Task: estimate the r²SCAN result for KClF in I4/mmm, tetragonal.
Answer: net moment 0.00 μB/formula unit

Q: What does PBEsol give for Co2Ag2CuRu in C2/m, monoclinic (remark: another spin order may be lower)?
A: The net moment is 4.75 μB/formula unit.

Q: What does r²SCAN give for LaCoGeN in P4/nmm, tetragonal?
A: The net moment is 0.00 μB/formula unit.

Task: estimate the HSE06 result for Mg3ZnO4 in Pm-3m, cubic.
Answer: net moment 0.00 μB/formula unit

Q: What does HSE12s give for Mn3Co4Ru2Bi3 in Imm2 (remark: another spin order may be lower)?
A: The net moment is 20.55 μB/formula unit.

Task: estimate the r2SCAN+rVV10 result for Ge2SiH in P1, triclinic.
Answer: net moment 0.00 μB/formula unit

Task: estimate the PBEsol+SOC result for YbGd2In3 in P-3m1, trigonal (remark: 4f moments left out; another spin order may be lower).
Answer: net moment 14.20 μB/formula unit

Q: What does PBE+U give for InFeO3 in Pm-3m, cubic (remark: another spin order may be lower)?
A: The net moment is 4.42 μB/formula unit.

Task: estimate the r²SCAN result for Li4AmAs2 in R-3m.
Answer: net moment 7.0 μB/formula unit

Q: What does r²SCAN give for CrNi6Sn in P-6m2, hexagonal?
A: The net moment is 0.74 μB/formula unit.

Task: estimate the r2SCAN+rVV10 result for Cs7Fe4Te8 in R3m (remark: the magnetic order is undecided).
Answer: net moment 7.00 μB/formula unit

Task: estimate the PBE result for ReNbMo2S8 in P-6m2, hexagonal.
Answer: net moment 0.46 μB/formula unit

Q: What does r2SCAN+rVV10 give for Rh4SnBi4Sb3 in P1?
A: The net moment is 0.00 μB/formula unit.

Q: What does r²SCAN give for PtPb in P63/mmc?
A: The net moment is 0.00 μB/formula unit.

Task: estimate the vdW-DF-C09 result for MnFe3Co in I4mm, tetragonal (remark: another spin order may be lower).
Answer: net moment 10.14 μB/formula unit

Q: What does r²SCAN give for CoGeSb in P21/c (remark: the magnetic order is undecided)?
A: The net moment is 0.00 μB/formula unit.

Task: estimate the r²SCAN result for K2Ba(O2)2 in I4/mmm, tetragonal.
Answer: net moment 0.00 μB/formula unit

Task: estimate the r2SCAN+rVV10 result for GaBAs2 in I-42d, tetragonal.
Answer: net moment 0.00 μB/formula unit

Q: What does r²SCAN give for BaLaAlOsSiO3 in P4/nmm, tetragonal?
A: The net moment is 0.00 μB/formula unit.

Task: estimate the r²SCAN result for La2Lu3YMoSb2 in P-6m2.
Answer: net moment 0.14 μB/formula unit

Task: estimate the r²SCAN result for La3V4O12 in Pm, monoclinic.
Answer: net moment 0.00 μB/formula unit

Q: What does HSE06+D3 give for MgSnSb2Br4 in P3m1, trigonal?
A: The net moment is 0.00 μB/formula unit.

Q: What does r2SCAN+rVV10 give for NaTl3Se4 in P2/c?
A: The net moment is 0.00 μB/formula unit.

Task: estimate the r²SCAN result for LaZnIn in P63/mmc.
Answer: net moment 0.00 μB/formula unit